Computed values

Compound & Symmetry & Functional & Interband contribution to ε$_2$ at 0.5 eV & Interband contribution to ε$_2$ at 0.75 eV & Interband contribution to ε$_2$ at 1 eV & Interband contribution to ε$_2$ at 1.25 eV & Interband contribution to ε$_2$ at 1.5 eV & Interband contribution to ε$_2$ at 2 eV \\
\hline
B1 Ca2 Rh6 & Fm$\bar{3}$m, No. 225 & r²SCAN & 71 & 54 & 61 & 55 & 29 & 14 \\